Computed values

[r²SCAN] Cd6 S5 Se1 (space group #21): cell volume V = 622.4 Å³, number of atoms in the cell = 24
[r²SCAN+D4] F2 Te1 Th1 (space group #26): cell volume V = 185.0 Å³, number of atoms in the cell = 8
[PBE] Lu1 O7 Sc1 Si2 (space group #5): cell volume V = 268.9 Å³, number of atoms in the cell = 22, volume per atom = 12.22 Å³
[PET-MAD-S 1.6 (machine-learned potential)] O6 Pb1 Ra1 W1 (space group #149): volume of the unit cell (9 atoms) = 151.8 Å³